BS (space group C2/m) by HSE06+D3 => cell volume (Z = 12) 325.0 Å³
strontium orthostannate (space group P4₂/ncm, #138) by HSE06 => unit cell volume 415.2 Å³, number of atoms in the cell 28, volume per atom 14.83 Å³
In₄Sn (space group I4/m, #87) by r²SCAN+rVV10 => unit cell volume (Z = 2) 259.7 Å³, volume per atom 25.97 Å³
CuTcO₄ (space group R3, #146) by r2SCAN => unit-cell volume (hexagonal axes, Z = 9) 1118 Å³
Ta₃Ge₄Si₂ (space group C222, #21) by r2SCAN => volume of the unit cell (18 atoms) 278.7 Å³
NbSeTe (space group P6̄m2, #187) by rev-vdW-DF2 => cell volume V 145.4 Å³, number of atoms in the cell 6
BaZn₂GeSn (space group I4mm, #107) by r²SCAN+SOC => cell volume 237.6 Å³, number of atoms in the cell 10, volume per atom 23.76 Å³
NbAu2 (space group Fd-3m) by r2SCAN => volume of the unit cell (24 atoms) 434.2 Å³
In₂B₂P₃As (space group Pmm2, #25) by PBEsol => unit-cell volume (8 atoms) 144.9 Å³
Sr₂SnZrO₆ (space group Amm2, #38) by SevenNet-l3i5 (machine-learned potential) => cell volume (Z = 2) 287.6 Å³
Mn₃Zn₂Al (space group Cmmm, #65) by HSE06 => conventional cell volume (Z = 2) 186.2 Å³
Y₂GeO₄(CO₃) (space group P1̄, #2) by r2SCAN => unit cell volume 262.7 Å³, number of formula units Z 2
SrZn(CN₂)₂ (space group Cmc2₁, #36) by r2SCAN => cell volume 457.3 Å³, number of atoms in the cell 32
CoNiB₂ (space group Amm2, #38) by PBEsol => volume of the unit cell (8 atoms) 61.65 Å³
Be₂Zn₄S₅Se (space group P3m1, #156) by MACE-MPA-0 (machine-learned potential) => cell volume (12 atoms) 226.4 Å³
TiTa₂Al₂ (space group P4/mbm, #127) by HSEsol+SOC => volume of the conventional unit cell (10 atoms) 163.7 Å³